[r²SCAN+rVV10] ordered GeTe0.8S0.2 (space group #44), (010) face, terminated by GeS over Ge, from the bulk band edges: surface electron affinity = 3.95 eV
[MACE-MPA-0 (machine-learned potential)] RbSr2BiO5 (space group #71), (100) face, 4.2 Å film: surface energy = 0.59 J/m2
[r²SCAN+D3(BJ)] CClN (space group #59), at 4.5 GPa: hole mass (harmonic mean over directions) = 1.870 m_e
[DFT (PBEsol)] YIn2ScN4 (space group Pm): transverse speed of sound in a polycrystal = 2.703 km/s, elastic Debye temperature = 362.4 K
[r2SCAN meta-GGA] Ca3P3N7 (space group #13): isochoric specific heat at 298 K = 0.672 J/(g K)
[r2SCAN meta-GGA] NiSn3 (space group #176), (0001) face, 7.9 Å film: surface energy = 0.56 J/m2
[r²SCAN+U] monoclinic double perovskite Sr2CoWO6: hole mass (at 4° from c) = 5.1 m_e, hole mass (along b) = 7.5 m_e, hole mass (at 4° from the normal to the bc plane) = 38 m_e
[r2SCAN meta-GGA] DyAu2Si2 (space group #139): plasma energy = 5.1 eV, root mean square Fermi speed = 0.86 ×10⁶ m/s, states of both spins at Fermi level = 0.24 per eV per atom, electron phonon coupling lambda = 0.41, transport electron phonon coupling = 0.42, phonon energy below which half of the transport coupling lies = 9.8 meV
[r²SCAN+U] Cu2NiWO5 (space group #2): formation energy = -1.42 eV/atom
[HSE06 hybrid DFT] Y2Ti2SiO9 (space group #12): electronic permittivity = 4.12, refractive index = 2.03, birefringence = 0.112, reflectance below the gap = 0.115, electronic polarisability = 19.6 Å³ per formula unit
[r²SCAN+rVV10] Na2Ca3Br8 (space group C2/m): energy above hull = 19 meV/atom, cohesive energy = 3.72 eV/atom, density = 3.28 g/cm³
[r2SCAN meta-GGA] TbTiVN4 (space group #2) (remark: 4f levels left out): computed band gap = 1.96 eV
[r2SCAN meta-GGA] SnSi2S6 (space group #15): nearest neighbours (Si–S) = 2.12 Å, nearest neighbours (Sn–S) = 2.41 Å
[r2SCAN meta-GGA] CuScSn2S5 (space group #36): electrons per atom (filled shells, S 3p) = 4.7, band centre from the valence band top (filled shells, S 3p) = -3.38 eV
[r2SCAN meta-GGA] ReO3-type ScF3: lowest optical phonon at the zone centre (negative if imaginary) = 133.5 cm⁻¹, mean electronic relative permittivity = 2.122, long-wavelength refractive index (mean over directions) = 1.456, birefringence (extraordinary less ordinary index) = 0.000; vs experiment: refractive index = 1.401 (at 589 nm, only one index listed)
[SG4] delafossite AgAlO2 (space group #166), +4.5% shear strain between [0001] and [11-20]: static dielectric constant = 10.9